DFT results

crystal & space group & method & result \\
\hline
monoclinic AgCuV10 & C2/m & HSE12 & unit-cell volume (Z = 2) 318.7 Å³; volume per atom 13.28 Å³ \\
monoclinic ReSnS4 & P2/m & rev-vdW-DF2 & unit-cell volume (Z = 1) 120.6 Å³ \\
monoclinic Cu2CaCs2S4 & C2/m & optPBE-vdW & unit-cell volume (Z = 2) 471.1 Å³ \\
tetragonal Rb2SiCl5F & I4mm & r²SCAN+rVV10 & unit-cell volume 447.8 Å³; number of formula units Z 2 \\